- Hf4Zr3N [P1]: r2SCAN meta-GGA magnetic moment 0.00 μB per formula unit
- Ni2AsP [P21/c]: r2SCAN meta-GGA total magnetic moment per formula unit 0.00 μB
- Ba3FeRuO8 [R3m]: r2SCAN meta-GGA (remark: another spin order may be lower) magnetic moment 5.27 μB per formula unit
- CaMo6S8 [R-3]: r2SCAN meta-GGA net moment 0.00 μB/formula unit
- Ca$_2$MgP$_2$ [No. 26]: r2SCAN meta-GGA net moment 0.00 μB/formula unit
- Cs$_3$LiPb$_4$ [No. 59]: r2SCAN meta-GGA total magnetic moment per formula unit 0.00 μB
- CsRb$_2$Ni$_3$F$_9$ [No. 166]: PBE+U (remark: another spin order may be lower) net magnetic moment 2.00 μB per formula unit
- CdMn$_2$ZnTe$_4$ [No. 6]: DFT (PBEsol) (remark: another spin order may be lower) magnetic moment 10.0 μB per formula unit
- LiVTe$_2$ [No. 12]: r2SCAN meta-GGA total spin moment 2.05 μB per formula unit
- CoNi$_3$Pd$_2$ [No. 10]: HISS (remark: doubtful: the cell isn't fully relaxed; another spin order may be lower) magnetic moment 6.08 μB/formula unit
- PtAl$_2$MoO$_6$ [No. 65]: r2SCAN meta-GGA total spin moment per formula unit 0.00 μB
- CsRb$_3$Co$_2$O$_4$ [No. 38]: Hartree-Fock (remark: another spin order may be lower) magnetic moment 6.0 μB per formula unit
- CrVW2O8 [Cmmm]: r2SCAN+U net moment 7.00 μB/formula unit
- La$_2$Pt$_6$Al [No. 166]: r2SCAN meta-GGA total spin moment per formula unit 0.00 μB
- CeSiO [Cmcm]: r2SCAN meta-GGA magnetic moment 0.00 μB per formula unit
- RhO(OH) [R3m]: r2SCAN+rVV10 total spin moment per formula unit 0.00 μB
- GdCoZnGa$_3$ [No. 63]: r2SCAN+rVV10 magnetic moment 0.00 μB per formula unit
- MgBeF$_4$ [No. 82]: HSE06 hybrid DFT net moment per formula unit 0.00 μB
- Ce$_2$SbBr$_2$ [No. 164]: r2SCAN+rVV10 total spin moment per formula unit 0.00 μB
- Co$_7$Pt [No. 225]: r2SCAN meta-GGA net magnetic moment 13.68 μB per formula unit
- Ta4ReC5 [R3m]: r2SCAN meta-GGA total magnetic moment 0.00 μB/formula unit
- UAl$_3$ [No. 221]: optB88-vdW (remark: in its own antiferromagnetic order) magnetic moment per formula unit 0.00 μB
- KFeF4 [R-3m]: r2SCAN meta-GGA total magnetic moment 1.67 μB per formula unit
- Nb$_2$WMoO$_8$ [No. 65]: r2SCAN meta-GGA (remark: another spin order may be lower) M$_{tot}$ per f.u. 1.36 μB